Task: estimate the r2SCAN+rVV10 result for KZnNpS3 [Cmcm].
Answer: saturation magnetisation μ_0M_s 0.31 T